Calculated properties

| Crystal | Symmetry | Case | Functional | Remark | Thermopower S with 1e+18 carriers/cm³ at room temperature [uV/K] | Thermopower S with 1e+19 carriers/cm³ at room temperature [uV/K] | Thermopower S with 1e+20 carriers/cm³ at room temperature [uV/K] | Thermopower S with 1e+21 carriers/cm³ at room temperature [uV/K] |
|---|---|---|---|---|---|---|---|---|
| AgCO<sub>2</sub> | P2<sub>1</sub>/c, monoclinic | conduction electrons | r²SCAN + spin-orbit coupling | - | -718 | -520 | -324 | -142 |
| BaZrF<sub>6</sub> | P2<sub>1</sub>/c, monoclinic | conduction electrons | r²SCAN + spin-orbit coupling | The electrons are so heavy that they may hop rather than move in bands, which the calculation assumes | -705 | -507 | -310 | -125 |